{"formula": "anatase (titanium dioxide)", "xc": "r2SCAN+U", "formation energy from the elements [eV per atom]": -3.30, "experiment": "formation enthalpy = -218.1 kcal/mol (anatase, 298 K)"}
{"formula": "MnS₆Ti₃", "sg": "R3̄, No. 148", "xc": "r2SCAN", "formation energy from the elements [eV per atom]": -1.51}
{"formula": "GdScO3", "sg": "Pnma", "xc": "PBEsol", "formation energy from the elements [eV per atom]": -3.60}
{"formula": "InGaHfCl6", "sg": "P312", "xc": "r2SCAN+rVV10", "formation energy from the elements [eV per atom]": -1.59}
{"formula": "Co₂LaN₂Sr", "sg": "P4̄m2, No. 115", "xc": "r2SCAN", "remark": "doubtful: a missing or small moment may come from starting with too little spin, or none", "formation energy from the elements [eV per atom]": -0.67}
{"formula": "HfO(NO3)2", "sg": "C2/c", "xc": "r2SCAN+rVV10", "formation energy from the elements [eV per atom]": -1.29}
{"formula": "MgPtRuZr", "sg": "F4̄3m, No. 216", "xc": "r2SCAN", "formation energy from the elements [eV per atom]": -0.76}
{"formula": "BIr₃", "sg": "P6₃/mmc, No. 194", "xc": "r2SCAN", "formation energy from the elements [eV per atom]": -0.10}